Simulation summary

MnHfH6 (space group R-3m) by hybrid DFT (HSE06) → unit-cell volume (hexagonal axes, Z = 3) 155.3 Å³, volume per atom 6.472 Å³
CoFe(AsO4)2 (space group P-4) by r2SCAN+U → unit cell volume 205.9 Å³, number of formula units Z 1
Ba$_2$Ag$_9$Al$_6$Ge$_2$ (space group R$\bar{3}$m, rhombohedral) by DFT (r2SCAN) → cell volume (hexagonal axes, Z = 3) 1129 Å³, volume per atom 19.80 Å³
LiNb$_8$O$_{10}$ (space group I4$_1$/amd, tetragonal) by DFT (r2SCAN) → unit cell volume (Z = 4) 940.9 Å³
LiPt$_3$ (space group P6$_3$/mmc, hexagonal) by DFT (r2SCAN) → unit cell volume 229.0 Å³, number of formula units Z 4
ZrSn$_3$TeS$_7$ (space group Pm, monoclinic) by r2SCAN+D3(BJ) → unit cell volume 293.5 Å³, number of formula units Z 1
Na$_4$LiAgBi$_2$ (space group P$\bar{6}$m2, hexagonal) by DFT (r2SCAN) → volume of the unit cell (8 atoms) 216.7 Å³, volume per atom 27.09 Å³
In$_6$NP$_2$As$_3$ (space group P3m1, trigonal) by PET-OMat-S (machine-learned potential) → unit-cell volume 314.1 Å³, number of atoms in the cell 12
Ir$_5$RhAl$_6$ (space group Cmmm, orthorhombic) by DFT (r2SCAN) → unit-cell volume (24 atoms) 321.0 Å³
KCuTiS3 (space group Cmcm) by DFT (PBE) → unit cell volume (Z = 4) 493.2 Å³
magnesium aluminium oxide (space group R$\bar{3}$m, rhombohedral) by DFT (r2SCAN) → unit cell volume (hexagonal axes) 217.6 Å³, number of atoms in the cell 21
InAlO$_3$ (space group R3m, rhombohedral) by DFT (r2SCAN) → cell volume V (hexagonal axes) 163.0 Å³, number of formula units Z 3
Pb$_2$SnSTe$_2$ (space group I4/mmm, tetragonal) by DFT (r2SCAN) → unit-cell volume 381.6 Å³, number of formula units Z 2
Ba$_2$Ga$_3$Al (space group Cm, monoclinic) by DFT (r2SCAN) → cell volume 312.6 Å³, number of formula units Z 2, volume per atom 26.05 Å³
NaMgHf$_2$B$_6$ (space group P$\bar{3}$m1, trigonal) by DFT (r2SCAN) → unit cell volume (Z = 2) 234.2 Å³, volume per atom 11.71 Å³
SnZn4SSe4 (space group R3m) by r2SCAN+rVV10 → volume of the unit cell (hexagonal axes) 719.3 Å³, number of formula units Z 3, volume per atom 23.98 Å³
jacutingaite (Pt$_2$HgSe$_3$) by PET-OMat-S (machine-learned potential) → volume of the conventional unit cell 266.5 Å³, number of atoms in the cell 12, volume per atom 22.21 Å³
Ba$_8$SrCa$_3$N$_4$Bi$_4$ (space group I4/mmm, tetragonal) by DFT (PBEsol) → cell volume 1203 Å³, number of formula units Z 2
W$_6$PoSe$_5$S$_6$ (space group C2/m, monoclinic) by r2SCAN+D4 → unit cell volume 1450 Å³, number of atoms in the cell 72
ordered CdZr$_{0.5}$Ti$_{0.5}$O$_3$ (space group P4/mmm, tetragonal) by DFT (PBEsol) → unit cell volume 125.9 Å³, number of atoms in the cell 10
CuMnCl$_4$ (space group P2/m, monoclinic) by r2SCAN+U+rVV10 → volume of the unit cell (6 atoms) 129.7 Å³
CuNpF₆ (space group No. 2) by DFT (r2SCAN) → cell volume 118.5 Å³, number of formula units Z 1
In2Al2AsBi3 (space group R3m) by optB88-vdW → unit-cell volume (hexagonal axes, 24 atoms) 811.2 Å³
V$_3$Ru$_2$Ir (space group C2/m, monoclinic) by PET-OMat-S (machine-learned potential) → unit cell volume 165.7 Å³, number of atoms in the cell 12, volume per atom 13.81 Å³
Ti$_3$GeO$_8$ (space group Amm2, orthorhombic) by DFT (r2SCAN) → unit cell volume 243.8 Å³, number of formula units Z 2, volume per atom 10.16 Å³
Mg2PbPBr3 (space group P4/mmm) by PBE+D3 → cell volume V (Z = 1) 189.7 Å³, volume per atom 27.10 Å³
Al$_4$P$_2$AsSb (space group R3m, rhombohedral) by DFT (PBE) → unit cell volume (hexagonal axes) 568.1 Å³, number of formula units Z 3
beta-HfB$_2$O$_5$ by revTPSS → conventional cell volume 273.3 Å³, number of formula units Z 4
Hg$_4$Ag$_4$Pd (space group I4/mmm, tetragonal) by MACE-MPA-0 (machine-learned potential) → unit cell volume (18 atoms) 353.7 Å³, volume per atom 19.65 Å³
TcCu$_{49}$Ge$_6$ (space group Pmm2, orthorhombic) by DFT (r2SCAN) → cell volume V (Z = 1) 665.3 Å³, volume per atom 11.88 Å³
BaPdTe (space group I4$_1$md, tetragonal) by HISS → conventional cell volume 353.8 Å³, number of atoms in the cell 12
CuAg (space group P$\bar{3}$m1, trigonal) by DFT (r2SCAN) → unit-cell volume (Z = 2) 58.40 Å³, volume per atom 14.60 Å³